DFT results

chalcopyrite CdGeP2 (space group #122) by an optimally tuned hybrid with spin-orbit coupling → calculated electronic band gap 1.6 eV; vs lab value: band gap 1.8 eV
Cu2FeSnSe4 (space group #121) by r²SCAN → rms vibrational amplitude of copper along a single axis at T = 298 K 0.132 Å, rms vibrational amplitude of iron along a single axis at T = 298 K 0.109 Å, rms vibrational amplitude of tin along a single axis at T = 298 K 0.102 Å, rms vibrational amplitude of selenium along a single axis at T = 298 K 0.104 Å
CsLiY2O4 (space group #63) by r2SCAN shifted to the HSE06 gap → n(0) 1.89, optical dielectric constant 3.55, refractive index at 589 nm 1.92, static electronic birefringence 0.030, Δn(589 nm) 0.033, Vd 42
NiAl(110)/In6S7(100) stack by r2SCAN+rVV10 with HSE06 band edges (remark: this method failed a lab check: a barrier's change between two metals on one substrate) → n-type Schottky barrier 0.14 eV, p-type Schottky barrier 0.56 eV
KCu2VS4 (space group #40) by r²SCAN → average volume per atom 22 Å³/atom
La2Cu3AgSn4 (space group #115) by r²SCAN → DOS at the Fermi level 0.35 per eV per atom
SrMgFe(PO4)2 (space group P-1) by r2SCAN+U → elastic constant C44 53.3 GPa, elastic constant C55 41.0 GPa, elastic constant C66 52.0 GPa, elastic constant C14 4.9 GPa, elastic constant C15 19.7 GPa, elastic constant C16 4.7 GPa
C13H10ClNO2 (space group P-1) by r2SCAN+rVV10 → ΔE_hull 232 meV atom⁻¹, cohesive energy 5.20 eV/atom, calculated density 1.53 g/cc
Mg2Zn2SiGeO8 (space group #8) by r²SCAN → average distance from Si to its 4 nearest neighbors 1.647 Å, average distance from Ge to its 4 nearest neighbors 1.782 Å
Sc2Ni3Cu4 (space group #69) by r²SCAN → shortest Ni–Ni bond length 2.34 Å, shortest Cu–Cu bond length 2.39 Å, nearest-neighbour bond length d(Sc–Cu) 2.75 Å
Ba2AsBr (space group R-3m) by r2SCAN+rVV10 → main component Vzz of the EFG tensor at Ba 4.37 ×10²¹ V/m², ηQ(Ba) 0.00, modulus of the barium nuclear quadrupole coupling e²Qq/h 24.9 MHz, highest NQR transition frequency for Ba 12.5 MHz, main component Vzz of the EFG tensor at As 3.26 ×10²¹ V/m², ηQ(As) 0.00
Co2Ni5Rh4 (space group C2/m) by r²SCAN → formation energy per atom 0.0 eV/atom